r2SCAN meta-GGA predicts that Mn3Si (space group Fm-3m) has a density of 7.12 g/cm³, an energy above competing phases of 80 meV/atom, a cohesive energy of 3.79 eV/atom and a states at Fermi level of 0.52 per eV per atom. In the lab, it shows a density of 6.71 g/cm³ (low temperature form, pycnometry).

r2SCAN+rVV10 predicts that C11H15NO (space group P-1) has an electrons per atom (filled shells, N 2p) of 3.7 and a band centre from the valence band top (filled shells, N 2p) of -4.75 eV.

r2SCAN meta-GGA gives C6LaY2 (space group C2/m) an elastic constant (C46) of 27.1 GPa.

HSE06 + SOC predicts that electron carriers in GeO5Sn3 (space group P21) has a highest power factor over relaxation time (300 K) of 8.1 ×10¹⁰ W/(m K² s), a highest power factor over relaxation time (600 K) of 24 ×10¹⁰ W/(m K² s) and a highest power factor over relaxation time (900 K) of 41 ×10¹⁰ W/(m K² s).

G0W0+BSE predicts that CsF6LiZr (space group P312) has a binding energy of the lowest direct exciton of 3.733 eV, an energy of the lowest bright exciton of 7.900 eV and a refractive index at 589 nm with excitons of 1.459.

r2SCAN meta-GGA predicts that Cd2SSe (space group P3m1) (remark: signs depend on the cell's orientation) has a second-harmonic coefficient (d33) of -21.9 pm/V, a second-harmonic coefficient (d31) of 7.63 pm/V and a second-harmonic coefficient (d22) of -3.54 pm/V.

r2SCAN meta-GGA gives Mg3PdZn (space group C2/m) a states at the Fermi level of 0.27 per eV per atom.

HSE06 hybrid DFT predicts that Ag2UV2Se6 (space group C2/m) has a theoretical least direct gap of 0.92 eV.

r2SCAN meta-GGA predicts that Na2[B(OH)4]Cl (space group P4/nmm) has an energy above hull of 0.0 meV/atom, a cohesive energy of 4.23 eV/atom and a density of 2.13 g/cm³. Measurements on Na2[B(OH)4]Cl (P4/nmm) find a density of 2.08 g/cm³ (teepleite, from X-ray cell).

Ziman's formula (on r2SCAN's electron-phonon coupling, with PBEsol's spin-orbit correction) gives Hf4MoN4 (space group I4/m) a rise of the phonon-limited resistivity with temperature at 300 K in r2SCAN, with any correction for spin-orbit coupling of 0.409 % per K.

HSE06 hybrid DFT predicts that the Fe_i–Ga_Si complex in diamond cubic Si (space group Fd-3m) has a transition level above valence band (+1/0) of 0.23 eV and a transition level below conduction band (+1/0) of 0.92 eV.

r2SCAN meta-GGA predicts that β-CoSn3 has a log moment slope with log volume of 5.22 and a hydrostatic bulk modulus of 48.6 GPa.

PET-MAD-S 1.6 (machine-learned potential) gives AgAlLiScSe4 (space group Aem2) a transverse speed of sound in a polycrystal of 1.563 km/s and an elastic Debye temperature of 178.5 K.

r2SCAN meta-GGA gives the (111) surface of TaNb2B2 (space group P4/mbm) a surface energy of 3.3 J/m².

r2SCAN+rVV10 predicts that AsBaBi (space group C2/m) has a quadrupole coupling size (Bi) of 488 MHz, a highest NQR line (Bi) of 77.8 MHz, a field gradient Vzz (As) of 32.4 ×10²¹ V/m², a field gradient's asymmetry (As) of 0.14, a quadrupole coupling size (As) of 244 MHz and a highest NQR line (As) of 122 MHz.

TASK gives BeMg4Se5 (space group I-4) a hole mass (harmonic mean over directions) of 0.633 m_e.